DFT results

B2 Mn4 Ru1 Si1 (space group No. 140) / r2SCAN / unit cell volume (32 atoms): 345.9 Å³
Ag1 B24 Co35 Y12 (space group No. 65) / r2SCAN / unit cell volume (144 atoms): 1565 Å³ / volume per atom: 10.87 Å³
Co1 Ni2 Pd1 (space group No. 10) / EAM (force field) / unit cell volume (4 atoms): 48.56 Å³
Br5 H1 Tl2 V2 (space group No. 12) / r²SCAN+U+rVV10 / unit cell volume: 1058 Å³ / number of atoms in the cell: 40
Nd2 Si4 Ta3 (space group No. 14) / r2SCAN / unit cell volume (18 atoms): 335.2 Å³
HfVS3Te (space group P3m1) / vdW-DF-C09 / unit cell volume (Z = 1): 128.6 Å³
Au2 Be1 (space group No. 139) / LAK / unit cell volume (6 atoms): 91.89 Å³
InGaO3 (space group Cm) / PET-MAD-S 1.6 (machine-learned potential) / unit cell volume: 242.8 Å³ / number of formula units Z: 4 / volume per atom: 12.14 Å³
BaMn2N3 (space group Cmcm) / PBEsol / unit cell volume: 350.3 Å³ / number of formula units Z: 4
Mg1 Ni3 O6 (space group No. 65) / r2SCAN / unit cell volume: 182.2 Å³ / number of atoms in the cell: 20
PrPt2Al5 (space group Immm) / r2SCAN / unit cell volume: 294.6 Å³ / number of atoms in the cell: 16
Cu3 Ni1 Pd1 (space group No. 15) / PBEsol / unit cell volume: 236.4 Å³ / number of atoms in the cell: 20
Cs2 Li1 O4 V1 (space group No. 36) / r2SCAN / unit cell volume: 605.4 Å³ / number of formula units Z: 4
TaVCN (space group P3m1) / r2SCAN / unit cell volume: 40.35 Å³ / number of formula units Z: 1
Ge1 Sb2 Se4 (space group No. 160) / LDA / unit cell volume (hexagonal axes, 21 atoms): 512.1 Å³ / volume per atom: 24.38 Å³
Rh1 Te2 Zr6 (space group No. 189) / r2SCAN / unit cell volume: 195.5 Å³ / number of formula units Z: 1
Ag1 Co2 Hf1 (space group No. 123) / PBEsol / unit cell volume: 55.11 Å³ / number of atoms in the cell: 4
Al3 Ir8 Mg4 Si1 (space group No. 221) / PBEsol / unit cell volume (16 atoms): 218.7 Å³
Fe1 O4 Ru1 (space group No. 44) / PBEsol / unit cell volume: 226.8 Å³ / number of formula units Z: 4 / volume per atom: 9.450 Å³
Ag2 Si1 Te3 (space group No. 44) / HSE06 / unit cell volume (12 atoms): 367.6 Å³
C2 Mg1 Si2 (space group No. 194) / HSE06 / unit cell volume (10 atoms): 111.9 Å³
Au1 In2 Ir1 (space group No. 225) / TPSS / unit cell volume (16 atoms): 291.1 Å³
CaSiO3 (space group P212121) / PBEsol / unit cell volume: 267.7 Å³ / number of formula units Z: 4
Ag1 O6 Sb3 (space group No. 10) / r2SCAN / unit cell volume: 154.4 Å³ / number of formula units Z: 1